Computed values

compound & case & theory & remark & result \\
\hline
glassy La$_{40}$O$_{60}$ (at.%) & Sr$_\text{La}$ center, site average & HSE06 & this method missed its lab check; a learned potential made the glass & vertical (Franck–Condon) 0 → -1 transition level above the VBM 2.46 eV; vertical trap depth below the conduction band edge for q = 0 → -1 2.31 eV \\
amorphous TiO2 & interstitial Ag, mean over sites & HSE06 & this method missed its lab check; a learned potential made the glass & vertical (Franck–Condon) +2 → +1 transition level above the VBM 2.35 eV; vertical trap depth below the conduction band edge for q = +2 → +1 1.89 eV; vertical (Franck–Condon) +1 → +2 transition level above the VBM 0.18 eV; vertical trap depth below the conduction band edge for q = +1 → +2 4.06 eV \\
amorphous Si4O5N2 & Cu on Si's site, mean over sites & HSE06 & this method missed its lab check in oxides; a learned potential made the glass; HSE06 spreads holes too much in silica & vertical (Franck–Condon) -1 → -2 transition level above the VBM 3.63 eV; vertical trap depth below the conduction band edge for q = -1 → -2 1.85 eV; vertical (Franck–Condon) -2 → -1 transition level above the VBM 1.47 eV; vertical trap depth below the conduction band edge for q = -2 → -1 3.95 eV \\
glassy Al$_{50}$N$_{50}$ (at.%) & Sn$_\text{Al}$ center, site average & HSE06 & this method missed its lab check in oxides; a learned potential made the glass & vertical (Franck–Condon) 0 → +1 transition level above the VBM 0.97 eV; vertical trap depth below the conduction band edge for q = 0 → +1 2.55 eV; vertical (Franck–Condon) 0 → -1 transition level above the VBM 3.17 eV; vertical trap depth below the conduction band edge for q = 0 → -1 0.35 eV; vertical (Franck–Condon) -1 → 0 transition level above the VBM 0.88 eV; vertical trap depth below the conduction band edge for q = -1 → 0 2.64 eV \\
glassy Al$_{25}$Hf$_{12.5}$O$_{62.5}$ (at.%) & Mo$_\text{Al}$ center, site average & HSE06 & this method missed its lab check; a learned potential made the glass & vertical (Franck–Condon) +3 → +2 transition level above the VBM 2.82 eV; vertical trap depth below the conduction band edge for q = +3 → +2 2.91 eV; vertical (Franck–Condon) +2 → +3 transition level above the VBM 0.38 eV; vertical trap depth below the conduction band edge for q = +2 → +3 5.36 eV; vertical (Franck–Condon) +2 → +1 transition level above the VBM 4.00 eV; vertical trap depth below the conduction band edge for q = +2 → +1 1.73 eV \\
glassy La$_{18.18}$Si$_{18.18}$O$_{63.64}$ (at.%) & O$_\text{i}$ center, site average & HSE06 & this method missed its lab check; a learned potential made the glass; only 1 of 6 sites gave a value & vertical (Franck–Condon) -1 → 0 transition level above the VBM 0.33 eV; vertical trap depth below the conduction band edge for q = -1 → 0 5.84 eV \\
glassy Al$_{25}$Si$_{12.5}$O$_{62.5}$ (at.%) & Ga$_\text{Al}$ center, site average & HSE06 & this method missed its lab check; a learned potential made the glass; HSE06 spreads holes too much in silica; often inside a band & vertical (Franck–Condon) -1 → -2 transition level above the VBM 6.51 eV; vertical trap depth below the conduction band edge for q = -1 → -2 -0.77 eV \\
glassy Si$_{42.86}$N$_{57.14}$ (at.%) & Rh$_\text{Si}$ center, site average & HSE06 & this method missed its lab check in oxides; a learned potential made the glass & vertical (Franck–Condon) -3 → -2 transition level above the VBM 2.11 eV; vertical trap depth below the conduction band edge for q = -3 → -2 2.09 eV \\
amorphous ZrO2 & Pt on Zr's site, mean over sites & HSE06 & this method missed its lab check; a learned potential made the glass & vertical (Franck–Condon) -3 → -2 transition level above the VBM 2.59 eV; vertical trap depth below the conduction band edge for q = -3 → -2 2.62 eV; vertical (Franck–Condon) -4 → -3 transition level above the VBM 2.34 eV; vertical trap depth below the conduction band edge for q = -4 → -3 2.84 eV \\
glassy Nb$_{28.57}$O$_{71.43}$ (at.%) & Ni$_\text{i}$ center, site average & HSE06 & this method missed its lab check; a learned potential made the glass & vertical (Franck–Condon) +3 → +2 transition level above the VBM 2.59 eV; vertical trap depth below the conduction band edge for q = +3 → +2 1.72 eV; vertical (Franck–Condon) +1 → +2 transition level above the VBM 2.11 eV; vertical trap depth below the conduction band edge for q = +1 → +2 2.20 eV \\
amorphous Si2N2O & Se on N's site, mean over sites & HSE06 & this method missed its lab check in oxides; a learned potential made the glass; only 1 of 6 sites gave a value & vertical (Franck–Condon) +1 → +2 transition level above the VBM -0.32 eV; vertical trap depth below the conduction band edge for q = +1 → +2 4.94 eV; vertical (Franck–Condon) -1 → 0 transition level above the VBM 1.06 eV; vertical trap depth below the conduction band edge for q = -1 → 0 3.56 eV \\
glassy La$_{18.18}$Hf$_{18.18}$O$_{63.64}$ (at.%) & Cu$_\text{i}$ center, site average & HSE06 & this method missed its lab check; a learned potential made the glass; only 1 of 6 sites gave a value & vertical (Franck–Condon) +2 → +3 transition level above the VBM 0.11 eV; vertical trap depth below the conduction band edge for q = +2 → +3 5.23 eV \\
amorphous Sc2O3 & interstitial Ag, mean over sites & HSE06 & this method missed its lab check; a learned potential made the glass & vertical (Franck–Condon) 0 → +1 transition level above the VBM 2.92 eV; vertical trap depth below the conduction band edge for q = 0 → +1 2.57 eV; vertical (Franck–Condon) 0 → -1 transition level above the VBM 4.93 eV; vertical trap depth below the conduction band edge for q = 0 → -1 0.56 eV; vertical (Franck–Condon) -1 → 0 transition level above the VBM 2.81 eV; vertical trap depth below the conduction band edge for q = -1 → 0 2.68 eV \\
glassy Y$_{40}$O$_{60}$ (at.%) & C$_\text{i}$ center, site average & HSE06 & this method missed its lab check; a learned potential made the glass & vertical (Franck–Condon) -3 → -2 transition level above the VBM 2.24 eV; vertical trap depth below the conduction band edge for q = -3 → -2 2.92 eV; vertical (Franck–Condon) -3 → -4 transition level above the VBM 4.81 eV; vertical trap depth below the conduction band edge for q = -3 → -4 0.34 eV; vertical (Franck–Condon) -4 → -3 transition level above the VBM 2.89 eV; vertical trap depth below the conduction band edge for q = -4 → -3 2.26 eV \\
glassy Hf$_{16.67}$Si$_{16.67}$O$_{66.67}$ (at.%) & Zr$_\text{Hf}$ center, site average & HSE06 & this method missed its lab check; a learned potential made the glass & vertical (Franck–Condon) +1 → 0 transition level above the VBM 2.38 eV; vertical trap depth below the conduction band edge for q = +1 → 0 3.57 eV; vertical (Franck–Condon) -1 → 0 transition level above the VBM 4.07 eV; vertical trap depth below the conduction band edge for q = -1 → 0 1.88 eV \\
glassy Ga$_{40}$O$_{60}$ (at.%) & Va$_\text{Ga}$ center, site average & HSE06 & this method missed its lab check; a learned potential made the glass & vertical (Franck–Condon) -2 → -3 transition level above the VBM 3.64 eV; vertical trap depth below the conduction band edge for q = -2 → -3 0.11 eV \\
glassy Al$_{28.57}$Mg$_{14.29}$O$_{57.14}$ (at.%) & Cu$_\text{i}$ center, site average & HSE06 & this method missed its lab check; a learned potential made the glass & vertical (Franck–Condon) +3 → +2 transition level above the VBM 1.32 eV; vertical trap depth below the conduction band edge for q = +3 → +2 3.84 eV; vertical (Franck–Condon) +2 → +1 transition level above the VBM 3.49 eV; vertical trap depth below the conduction band edge for q = +2 → +1 1.68 eV; vertical (Franck–Condon) +1 → +2 transition level above the VBM -0.04 eV; vertical trap depth below the conduction band edge for q = +1 → +2 5.25 eV \\
glassy La$_{20}$Al$_{20}$O$_{60}$ (at.%) & C$_\text{i}$ center, site average & HSE06 & this method missed its lab check; a learned potential made the glass & vertical (Franck–Condon) -3 → -4 transition level above the VBM 4.88 eV; vertical trap depth below the conduction band edge for q = -3 → -4 0.39 eV; vertical (Franck–Condon) -4 → -3 transition level above the VBM 2.74 eV; vertical trap depth below the conduction band edge for q = -4 → -3 2.53 eV \\
glassy Si$_{33.33}$O$_{66.67}$ (at.%) & Se$_\text{O}$ center, site average & HSE06 & this method missed its lab check; a learned potential made the glass; HSE06 spreads holes too much in silica & vertical (Franck–Condon) +2 → +1 transition level above the VBM 3.57 eV; vertical trap depth below the conduction band edge for q = +2 → +1 3.92 eV; vertical (Franck–Condon) +1 → 0 transition level above the VBM 3.24 eV; vertical trap depth below the conduction band edge for q = +1 → 0 4.25 eV; vertical (Franck–Condon) 0 → +1 transition level above the VBM 0.84 eV; vertical trap depth below the conduction band edge for q = 0 → +1 6.65 eV \\
glassy Sn$_{33.33}$O$_{66.67}$ (at.%) & Si$_\text{Sn}$ center, site average & HSE06 & this method missed its lab check; a learned potential made the glass; only 1 of 6 sites gave a value & vertical (Franck–Condon) 0 → +1 transition level above the VBM -0.05 eV; vertical trap depth below the conduction band edge for q = 0 → +1 2.42 eV \\
amorphous ZrSiO4 & electrons trapped by the film itself, mean over sites & HSE06 & this method missed its lab check; a learned potential made the glass & vertical (Franck–Condon) -1 → 0 transition level above the VBM 3.73 eV; vertical trap depth below the conduction band edge for q = -1 → 0 1.84 eV; vertical (Franck–Condon) -2 → -1 transition level above the VBM 3.93 eV; vertical trap depth below the conduction band edge for q = -2 → -1 1.64 eV \\